CaO2H2(0001)/MnPS3(001); r²SCAN+rVV10 with HSE06 band edges; valence-band offset (CaO2H2 minus MnPS3): 0.584 eV; conduction-band offset (CaO2H2 minus MnPS3): 3.74 eV
BaB2Se6(001)/SnO(001); r²SCAN+rVV10 with HSE06 band edges; valence-band offset (BaB2Se6 minus SnO): -1.65 eV; conduction-band offset (BaB2Se6 minus SnO): 0.694 eV
CuGaS2(110)/Si(110); hybrid DFT (HSE06) (remark: not checked against measurements); valence-band offset (CuGaS2 minus Si): -0.73 eV
BeTe(110)/CdSnP2(110), lattice match 4; r²SCAN+rVV10 (remark: this method missed its lab check); valence-band offset (BeTe minus CdSnP2): -0.07 eV; conduction-band offset (BeTe minus CdSnP2): 1.13 eV
AlN(10-10)/InVO4(011); r²SCAN+rVV10 with HSE06 band edges; valence-band offset (AlN minus InVO4): 0.305 eV; conduction-band offset (AlN minus InVO4): 1.30 eV
Sb2Se3(100)/BaSrTi2O6(110) [perovskite (100)]; r²SCAN+rVV10 with HSE06 band edges; valence-band offset (Sb2Se3 minus BaSrTi2O6): 1.53 eV; conduction-band offset (Sb2Se3 minus BaSrTi2O6): -0.43 eV
SrN2O6(100)/CaGeN2(001); r²SCAN+rVV10 with HSE06 band edges; valence-band offset (SrN2O6 minus CaGeN2): -3.74 eV; conduction-band offset (SrN2O6 minus CaGeN2): -1.97 eV
RbDyS2(11-20)/hexagonal MoTe2(0001), lattice match 2; r²SCAN+rVV10 with HSE06 band edges (remark: 4f levels left out); valence-band offset (RbDyS2 minus MoTe2): -0.574 eV; conduction-band offset (RbDyS2 minus MoTe2): 1.36 eV